r2SCAN run on tetragonal scheelite BiVO4 [I41/a], +1.6% biaxial strain in the (001) plane finished: me* = 1.17 mₑ
SCAN+rVV10 run on CsN3 [R-3m] finished: me* = 0.80 mₑ
r2SCAN run on Na2HfGeSe4 [P2/m] finished: me* = 0.58 mₑ
PBEsol run on CsIrTe2 [P-3m1] finished: me* = 0.33 mₑ
r2SCAN run on MgBeSn2P4 [I-4] finished: me* = 0.31 mₑ
PBEsol run on ScBiO4 [P2/c] finished: me* = 0.35 mₑ
r2SCAN+U+rVV10 run on Cs2NaCrCl6 [Fm-3m] finished: me* = 1.80 mₑ
r2SCAN+rVV10 run on RbPaBi2 [R-3m] finished: me* = 14.00 mₑ
r2SCAN run on TmAc2ScS6 [P21/c] finished: me* = 1.10 mₑ
r2SCAN+rVV10 run on Tl4YNp3S8 [R-3m] finished: me* = 1.10 mₑ
r2SCAN+D3(BJ) run on Ti2N2S [Cmc21] finished: me* = 0.95 mₑ
HSE06 run on RbCuF6 [R-3] (remark: doubtful: two programs disagree under PBEsol) finished: me* = 4.39 mₑ